We ran r2SCAN meta-GGA on Ni5Pd (Cmmm) and found that its net magnetization is 0.71 T and its DOS spin polarization at EF is -77 %. When Mn3PdP2 (Pmc21) is calculated with r2SCAN meta-GGA, the net magnetization is 0.69 T and the DOS spin polarization at EF is 64 %. When Gd2(C3H2O6)3·6H2O (R32) is calculated with r2SCAN+rVV10, the net magnetization is 0.30 T. When Sr3MgCoO6 (C2/c) is calculated with r2SCAN+U, the net magnetization is 0.083 T. When TiRhIrAl (F-43m) is calculated with r2SCAN meta-GGA, the net magnetization is 0.17 T and the DOS spin polarization at EF is 25 %. When 4Ha-NbSe2 is calculated with r2SCAN+rVV10, the net magnetization is 0.011 T and the DOS spin polarization at EF is 4 %. We ran r2SCAN meta-GGA on EuPdTl2 (Cmcm) and found that its net magnetization is 0.83 T and its DOS spin polarization at EF is 29 %. We ran r2SCAN meta-GGA on MnAu4 (C2/m) and found that its net magnetization is 0.59 T and its DOS spin polarization at EF is -17 %. Measurements on MnAu4 (I4/m) find a saturation moment per atom of 0.83 μB (macroscopic magnetization).